| compound | space group | functional | computed energy difference ΔE (absorption onset minus band gap) [eV] | energy at which direct absorption first reaches 10 per micrometre [eV] | α_direct at λ = 589 nm [per μm] | ideal solar conversion efficiency of a 0.5 micron thick PV cell without phonon-assisted absorption [%] |
|---|---|---|---|---|---|---|
| CaAgScS3 | Cmcm, no. 63 | r²SCAN shifted to the HSE06 gap | 0.23 | 3.25 | 0.00 | 12.0 |
| RbNaRhCl6 | P312, no. 149 | r²SCAN+rVV10 shifted to the HSE06 gap | 0.19 | 1.57 | 2.9 | 24.0 |